Computed values

Crystal & Space group & Case & Theory & Remark & Result & experimental value \\
\hline
4H-SiC & - & O$_{C}$–O$_{i}$ pair & r²SCAN & - & transition level ε(0/+2) measured from the VBM -0.05 eV & - \\
Ti2Rh4Zn3 & P-3m1 & - & r²SCAN & - & Ti 3d projected DOS at the Fermi level (states/eV per Ti atom) 0.57; Rh 4d projected DOS at the Fermi level (states/eV per Rh atom) 0.39; Zn 3d projected DOS at the Fermi level (states/eV per Zn atom) 0.009 & - \\
Cu$_{4}$InB$_{6}$Se$_{6}$ & R$\bar{3}$ & - & r²SCANh & - & V/N 18.9 Å³/atom & - \\
SnIrTe4 & C2/m & - & r²SCAN+rVV10 & - & elastic stiffness C44 37.9 GPa; elastic stiffness C55 28.9 GPa; elastic stiffness C66 12.9 GPa; elastic stiffness C15 -19.7 GPa; elastic stiffness C25 1.3 GPa; elastic stiffness C35 -23.0 GPa & - \\
Ag2ZnAsSeS3 & P1 & - & PBEsol & - & V/N 22.4 Å³/atom & - \\
Hf$_{6}$CuTeSe & P$\bar{6}$ & - & rMS-RPBEl & doubtful: it includes the strain energy of another functional's geometry & formation energy per atom -0.46 eV atom⁻¹ & - \\
Gd$_{4}$O$_{5}$ & Pbca & - & r²SCAN & - & V/N 17.8 Å³/atom & - \\
ZrSeS & P6$_{3}$mc & - & r²SCAN+rVV10 shifted to the HSE06 gap & - & real part of the refractive index at 589 nm with the electric field perpendicular to c 4.56; refractive index n$_{c}$ at 589 nm 3.04 & - \\
Rh$_{6}$Ga$_{2}$B & Fm$\bar{3}$m & - & r²SCAN & metallic, and in good metals electrons carry most of the heat & Pugh's ratio B/G 2.63; longitudinal speed of sound 5.72 km/s; transverse speed of sound 2.87 km/s; Debye velocity 3.22 km/s; Debye temperature 405 K; minimum phonon thermal conductivity 1.1 W/(m·K) & - \\
ScZrP2 & P4/mmm & (110) surface, 7.9 Å film & r²SCAN & - & average distance from each atom to its closest neighbor 2.581 angstrom; distance between the top and bottom atomic planes of the slab 5.514 angstrom; min. internuclear distance 2.478 angstrom & - \\
SiO$_{2}$ & P2$_{1}$/c & - & r²SCAN & - & low-frequency dielectric constant 4.0 & SiO2 (amorphous, vitreous silica): static permittivity = 3.75 \\
HgGa$_{4}$P$_{4}$Se & R3m & calculated at 300 K & r²SCAN & - & a-axis lattice thermal conductivity 6.0 W/(m·K); phonon thermal conductivity along b 6.0 W/(m·K); c-axis phonon thermal conductivity k$_{ph}$ 1.3 W/(m·K) & - \\
ordered Sn$_{0.5}$Ge$_{0.5}$O & Pc & - & rev-vdW-DF2 & - & V/N 17.8 Å³/atom & - \\
Sc$_{2}$SnSb & R$\bar{3}$m & - & r²SCAN & - & modulus of rigidity 20 GPa; Young's modulus 55 GPa & - \\
MgAu (110) (Pm$\bar{3}$m)/SmSF (001) (P4/nmm) Schottky contact & - & - & r²SCAN+rVV10 with HSE06 band edges & this method failed a lab check: a barrier's change between two metals on one substrate; 4f levels left out & Schottky barrier Φ$_{n}$ -0.261 eV; Schottky barrier Φ$_{p}$ 2.30 eV & - \\
Ce2N2Se & P-3m1 & at 600 K & r²SCAN & - & frequency ω at which the normalized cumulative κ$_{L}$ reaches 50% 76 1/cm; frequency ω at which the normalized cumulative κ$_{L}$ reaches 90% 127 1/cm & - \\